With PET-OMAD-S (machine-learned potential), we obtain for ZnSe [Pmmn] a volume of the conventional unit cell of 293.3 Å³ and a number of formula units Z of 6. With HSEsol, we obtain for famatinite Ga0.75Al0.25As a volume of the unit cell (16 atoms) of 357.4 Å³. Calculations on BaCuZnAl [R3m] with GAM yield a unit cell volume (hexagonal axes) of 299.2 Å³ and a number of formula units Z of 3. With SCAN, we obtain for ε-Ti2N a cell volume V of 73.80 Å³ and a number of atoms in the cell of 6. Calculations on Li2PdCu9 [P-3m1] with r²SCAN yield a unit cell volume of 142.7 Å³, a number of atoms in the cell of 12 and a volume per atom of 11.89 Å³. With rVV10, we obtain for Ge2MnSe4 [R-3m] a unit cell volume (hexagonal axes) of 491.7 Å³ and a number of atoms in the cell of 21. With rVV10, we obtain for C6H8N2O3 [C2/c] a cell volume V (152 atoms) of 1348 Å³. Calculations on La3CuO2S3 [Pnma] with RPBE yield a unit cell volume of 722.5 Å³, a number of atoms in the cell of 36 and a volume per atom of 20.07 Å³. With PBEsol, we obtain for TiMnAu4 [Cmmm] (remark: doubtful: it relaxed to a cell whose proportions differ from the given one's by over 8%) a cell volume of 195.6 Å³ and a number of formula units Z of 2. With HSE06, we obtain for Ba2Pt4AsP [F222] a conventional cell volume of 863.7 Å³, a number of formula units Z of 4 and a volume per atom of 26.99 Å³. Calculations on Ca2STe [R3m] with PBEsol yield a volume of the conventional unit cell (hexagonal axes) of 431.7 Å³, a number of formula units Z of 3 and a volume per atom of 35.98 Å³. Calculations on KNaCo2O4 [I-4] with r²SCAN yield a unit cell volume of 219.2 Å³ and a number of formula units Z of 2.